## Pd2Te (Pnma)
r²SCAN results
G: 17.4 GPa
Young's modulus: 49.5 GPa
Poisson's ratio: 0.43
D_calc: 9.89 g/cm^3
bulk modulus: 107 GPa
A^U: 7.3

## CoCu2 (I4/mmm), (001)-oriented surface, 22.0 Å film
PET-OMat-S (machine-learned potential) results
surface energy σ: 1.6 J m⁻²

## ordered Mg0.25Hg0.25Zn0.5S (I-42m), temperature: 100, grain: 20
Boltzmann equation in r²SCAN results
isotropic average of the lattice thermal conductivity tensor at 100 K (Boltzmann transport, r2SCAN meta-GGA): 16.19 W/(m K)
mean relative phonon linewidth at 100 K (BTE, r2SCAN): 0.42 %
r2SCAN BTE coherent share of κ_lat at 100 K: 0.22 %
orientationally averaged lattice thermal conductivity κ_lat for 20 nm grains at 100 K from the Boltzmann transport equation with r2SCAN: 2.12 W/(m K)

## Ag9GaS6 (P1)
r²SCAN with spin–orbit coupling results
remark: The undoped crystal's own electrons and holes change the coefficient by 10 μV/K or more up to 10¹⁹ per cm³ at 600 K and up to 10²⁰ at 900 K, and the second set's often at heavier doping and lower temperature too. Those values, of which some even have their sign reversed, hang on the gap, and on giving electrons and holes the same relaxation time. r2SCAN usually makes a gap too narrow. HSE06 gives these bands a gap of 0.89 eV
Seebeck coefficient at zero doping and T = 300 K: -493 μV K⁻¹
Seebeck coefficient at zero doping and T = 600 K: -258 μV K⁻¹
Seebeck coefficient at zero doping and T = 900 K: -188 μV K⁻¹